Hf₃ZrCu₂ [P4mm]
functional: r²SCAN
dip position in the reflection spectrum: 610 nm
R at the reflectance dip: 52 %

HfPd₂Cu [Pmmn]
functional: r²SCAN
dip position in the reflection spectrum: 740 nm
R at the reflectance dip: 45 %

Hf₂Al [P6₃/mmc]
functional: r²SCAN
dip position in the reflection spectrum: 580 nm
R at the reflectance dip: 45 %

TiTaNbRh [P4mm]
functional: r²SCAN
dip position in the reflection spectrum: 460 nm
R at the reflectance dip: 49 %

HfMoCu [P4/nmm]
functional: r²SCAN
dip position in the reflection spectrum: 690 nm
R at the reflectance dip: 49 %

Ba₅Ga₅Bi [P-6m2]
functional: r²SCAN
dip position in the reflection spectrum: 520 nm
R at the reflectance dip: 46 %

La₂HfRh₄As₃ [P-4m2]
functional: r²SCAN
dip position in the reflection spectrum: 520 nm
R at the reflectance dip: 43 %

BaMgRuIn2 [P4/mmm]
functional: r²SCAN
dip position in the reflection spectrum: 420 nm
R at the reflectance dip: 40 %

Y₆In₂ON [Fm-3m]
functional: r²SCAN
dip position in the reflection spectrum: 500 nm
R at the reflectance dip: 50 %

InTaS₂ [P-6m2]
functional: r²SCAN
dip position in the reflection spectrum: 490 nm
R at the reflectance dip: 30 %

Ca₆In₅Ge [Cmmm]
functional: r²SCAN
dip position in the reflection spectrum: 480 nm
R at the reflectance dip: 51 %

chromium monosilicide (CrSi) [P4/nmm]
functional: r²SCAN
dip position in the reflection spectrum: 440 nm
R at the reflectance dip: 41 %

Mg₂GaBi [P4/mmm]
functional: r²SCAN
dip position in the reflection spectrum: 610 nm
R at the reflectance dip: 61 %

Sc3N2S [P63/mmc]
functional: r²SCAN
dip position in the reflection spectrum: 510 nm
R at the reflectance dip: 13 %

HfNiIr₂ [P4/mmm]
functional: r²SCAN
dip position in the reflection spectrum: 580 nm
R at the reflectance dip: 49 %

Sr3Ga8 [Immm]
functional: r²SCAN
dip position in the reflection spectrum: 400 nm
R at the reflectance dip: 50 %

ZrTi4Ni [P4/mmm]
functional: r²SCAN
dip position in the reflection spectrum: 450 nm
R at the reflectance dip: 46 %

Sc₄Co₃Zn [P4/mmm]
functional: r²SCAN
dip position in the reflection spectrum: 720 nm
R at the reflectance dip: 42 %

ScAg₂Au [I-4m2]
functional: r²SCAN
dip position in the reflection spectrum: 420 nm
R at the reflectance dip: 36 %

Y3NiIn5 [P-62m]
functional: r²SCAN
dip position in the reflection spectrum: 490 nm
R at the reflectance dip: 46 %

Ca₂Ir₂Ge [C2/c]
functional: r²SCAN
dip position in the reflection spectrum: 630 nm
R at the reflectance dip: 40 %

AuSn5As4 [I4/mmm]
functional: r²SCAN
dip position in the reflection spectrum: 650 nm
R at the reflectance dip: 72 %

La₃YAg₄ [P4/mmm]
functional: r²SCAN
dip position in the reflection spectrum: 570 nm
R at the reflectance dip: 44 %

La₂Pd₃Zn₂ [C2/m]
functional: r²SCAN
dip position in the reflection spectrum: 460 nm
R at the reflectance dip: 43 %

Sc₆Ni₅Rh [Cmmm]
functional: r²SCAN
dip position in the reflection spectrum: 520 nm
R at the reflectance dip: 30 %

Y₈CN₃S₃ [R-3m]
functional: r²SCAN
dip position in the reflection spectrum: 410 nm
R at the reflectance dip: 16 %

ZrSnTe [I4/mmm]
functional: r²SCAN
dip position in the reflection spectrum: 480 nm
R at the reflectance dip: 46 %

Sr₂Rh [Pnma]
functional: r²SCAN
dip position in the reflection spectrum: 580 nm
R at the reflectance dip: 46 %

YAg2Zn10 [Fmmm]
functional: r²SCAN
dip position in the reflection spectrum: 590 nm
R at the reflectance dip: 61 %

VRh [Cmmm]
functional: r²SCAN
dip position in the reflection spectrum: 520 nm
R at the reflectance dip: 60 %

SrAgSb₂ [P4/nmm]
functional: r2SCAN+rVV10
dip position in the reflection spectrum: 480 nm
R at the reflectance dip: 18 %

Ti₄MnIr [P4/mmm]
functional: r²SCAN
dip position in the reflection spectrum: 400 nm
R at the reflectance dip: 50 %